Compound & Symmetry & Case & Theory & Smallest vertical energy difference, up to 5 eV, between the electron band and the next band near the conduction band edge in HSE06 [eV] \\
\hline
HgGa$_4$As$_4$S & R3m & - & HSE & 0.59 \\
Ga$_2$SiO$_5$ & Pnma & carriers: electrons & HSE & 2.55 \\